{"compound": "Ga5AlP2As4", "space_group": "R3", "method": "HSE06", "calculated minimum vertical band gap [eV]": 1.640}
{"compound": "tetragonal Cs2KZrOF5", "space_group": "I4mm", "method": "HSE06", "calculated minimum vertical band gap [eV]": 6.630, "polycrystalline shear modulus in the Voigt-Reuss-Hill approximation [GPa]": 16.62, "VRH Young's modulus [GPa]": 42.53, "C11 [GPa]": 51.62, "C12 [GPa]": 27.86, "C13 [GPa]": 17.85}
{"compound": "cubic Hf3TiO8", "space_group": "P-43m", "method": "HSE06", "calculated minimum vertical band gap [eV]": 5.219}
{"compound": "orthorhombic GaInPAs", "space_group": "Pmm2", "system": "at 2 GPa", "method": "QSGW", "calculated minimum vertical band gap [eV]": 1.639}